Q: What does r²SCAN give for Rb2Na2IrO4 [P21/c]?
A: The volume of the conventional unit cell is 607.0 Å³ and the number of atoms in the cell is 36.

Q: What does rev-vdW-DF2 give for Li3CuO2 [Pn-3m]?
A: The volume of the conventional unit cell (12 atoms) is 109.8 Å³ and the volume per atom is 9.150 Å³.

Task: estimate the r²SCAN result for RhSn4 [P4/nbm].
Answer: volume of the conventional unit cell (Z = 2) 232.0 Å³

Q: What does DFT-LDA give for La2PSb [P4/mmm]?
A: The volume of the conventional unit cell (4 atoms) is 119.1 Å³ and the volume per atom is 29.77 Å³.

Task: estimate the r2SCAN+U result for Ni2CoMoO6 [Pna21].
Answer: volume of the conventional unit cell (Z = 4) 432.0 Å³

Task: estimate the GGA-PBE result for Sc3Zr3CuPb2 [P-62m].
Answer: volume of the conventional unit cell 202.9 Å³, number of formula units Z 1 and volume per atom 22.54 Å³

Q: What does PET-OMat-S (machine-learned potential) give for MgHgSeTe [Pmm2]?
A: The volume of the conventional unit cell is 128.4 Å³ and the number of formula units Z is 1.

Task: estimate the GGA-PBEsol result for ScLuO3 [P3m1].
Answer: volume of the conventional unit cell (Z = 1) 58.61 Å³ and volume per atom 11.72 Å³

Task: estimate the DFT-LDA result for stannite Cu2HgSnS4.
Answer: volume of the conventional unit cell 328.6 Å³ and number of atoms in the cell 16

Task: estimate the PET-OMAD-S (machine-learned potential) result for phenacite-type Ge3N4.
Answer: volume of the conventional unit cell 173.2 Å³ and number of atoms in the cell 14

Task: estimate the GGA-PBEsol result for Rh2In3 [P-3m1].
Answer: volume of the conventional unit cell (Z = 1) 94.34 Å³

Task: estimate the r2SCAN+rVV10 result for Hg2SnS4 [P-42m].
Answer: volume of the conventional unit cell (7 atoms) 179.3 Å³

Task: estimate the HSEsol result for Be6Ga8AlSi6B3N24 [P1].
Answer: volume of the conventional unit cell 422.9 Å³ and number of formula units Z 1

Q: What does PET-OMat-S (machine-learned potential) give for Pb5C3Ge2 [Imm2]?
A: The volume of the conventional unit cell is 483.1 Å³ and the number of atoms in the cell is 20.

Task: estimate the r²SCAN result for Sc3CoZn2 [P4/mmm].
Answer: volume of the conventional unit cell 105.3 Å³, number of atoms in the cell 6 and volume per atom 17.55 Å³

Task: estimate the r²SCAN result for Ca4Al2Sb2Se3 [C2/m].
Answer: volume of the conventional unit cell 597.1 Å³ and number of formula units Z 2